First-principles data

Mg2PdSn2 in I41/amd, (001) surface, 4.9 Å film by HSE (remark: doubtful: it includes the strain energy of another functional's geometry) -> surface formation energy 0.83 J m⁻²